## La(SH)3 (P63/m)
r2SCAN results
remark: without LO-TO splitting
maximum zone-center phonon frequency (no LO-TO splitting): 2685 cm⁻¹